At the PET-OMat-S (machine-learned potential) level, the Zr-Pd-Zn compound Zr4PdZn in P4/mmm shows a cell volume of 122.5 Å³ and a number of formula units Z of 1.
At the r²SCAN level, Ag2 S1 Se1 Sr2 Te4 Y2 in Amm2 shows a cell volume of 686.4 Å³, a number of formula units Z of 2 and a volume per atom of 28.60 Å³.
At the PET-OMAD-S (machine-learned potential) level, ε-Mn shows a cell volume of 20.62 Å³ and a number of atoms in the cell of 2.
According to r2SCAN+U, Cu1 O14 S2 Te2 Tm2 in P-1 has a cell volume (21 atoms) of 273.2 Å³ and a volume per atom of 13.01 Å³.
According to r²SCAN, Sr2Ir3Zn9 in C2/c has a cell volume of 987.8 Å³, a number of formula units Z of 4 and a volume per atom of 17.64 Å³.
At the EAM (force field) level, the Mg-Zr-Pd compound MgZrPd2 in I4/mmm shows a cell volume (Z = 2) of 146.0 Å³ and a volume per atom of 18.26 Å³.
At the rev-vdW-DF2 level, Ba3 Gd2 P4 S16 in Pbcn shows a cell volume of 2478 Å³, a number of formula units Z of 4 and a volume per atom of 24.78 Å³.
At the PBEsol level, Zr2FeGaC in P4/mmm (remark: not the ground state) shows a cell volume (5 atoms) of 75.67 Å³ and a volume per atom of 15.13 Å³.
According to r²SCAN, C1 Si1 in Pnma has a cell volume of 254.4 Å³ and a number of formula units Z of 12.
At the PBEsol level, Nb2RuMo in P4/mmm shows a cell volume of 63.45 Å³ and a number of formula units Z of 1.
At the SevenNet-0 (machine-learned potential) level, the yttrium scandium indium nitride YScInN3 in Imm2 shows a cell volume (Z = 2) of 158.0 Å³.
According to HSE06, Gd3O(CO3)3(OH) in P31c has a cell volume of 408.6 Å³ and a number of formula units Z of 2.
At the PBEsol level, hcp Ag shows a cell volume of 33.43 Å³ and a number of atoms in the cell of 2.
According to r2SCAN+rVV10, B1 In1 Se6 Tl2 in P1 has a cell volume (10 atoms) of 270.4 Å³.
According to r²SCAN, Ba2Mg4BiSb3 in P-3m1 has a cell volume (20 atoms) of 659.8 Å³.
According to r2SCAN+rVV10, the Ca-In-Sn compound Ca3InSn3 in C2/m has a cell volume (Z = 4) of 810.0 Å³.
At the r²SCAN level, monoclinic SrC2 shows a cell volume of 231.6 Å³ and a number of formula units Z of 4.
According to SOGGA, Ge5 Si5 Sn6 in P3m1 has a cell volume of 411.4 Å³, a number of formula units Z of 1 and a volume per atom of 25.71 Å³.
At the r²SCAN level, the Hf-V-Rh compound Hf6VRh5 in Pmmn shows a cell volume of 420.7 Å³ and a number of formula units Z of 2.
At the SevenNet-l3i5 (machine-learned potential) level, Ge1 S2 Sn1 in R-3m shows a cell volume (hexagonal axes, 12 atoms) of 271.9 Å³.
According to HSE06, the lithium ytterbium telluride LiYbTe2 in R-3m has a cell volume (hexagonal axes) of 331.5 Å³ and a number of formula units Z of 3.
At the LDA level, rocksalt ScS shows a cell volume (Z = 4) of 132.5 Å³.
According to LDA, the tungsten molybdenum nitride WMoN2 in Pmm2 has a cell volume of 39.55 Å³, a number of atoms in the cell of 4 and a volume per atom of 9.887 Å³.
At the r²SCAN level, the lanthanum tin carbide La5Sn3C in P63/mcm shows a cell volume (Z = 2) of 550.3 Å³ and a volume per atom of 30.57 Å³.